| Compound | Symmetry | Case | Method | Result |
|---|---|---|---|---|
| tetragonal Hf<sub>2</sub>MnCo<sub>5</sub>B<sub>2</sub> | P4/mbm | - | r²SCAN | G-modulus 134 GPa; Young's modulus of elasticity 333 GPa |
| CsPbMnCl6 | P1 | - | r²SCAN+U+rVV10 shifted to the HSE06 gap | theoretical onset energy in excess of the band gap E<sub>g</sub> 0.09 eV; photon energy at which the direct absorption coefficient reaches 10 μm⁻¹ 4.58 eV; 589 nm absorption coefficient due to k-conserving transitions 5.3 per μm; ideal solar cell efficiency η (thickness L = 0.5 μm, direct absorption) 20.1 % |
| L12 Fe<sub>3</sub>Pt | - | - | r²SCAN | theoretical band gap 0.0 eV |
| 2H-TaS<sub>2</sub> | - | under uniaxial strain of +3% in the [11-20] direction, other dimensions fixed | BEEF-vdW | lowest zone-center optical phonon frequency (negative if imaginary) 11.16 cm-1 |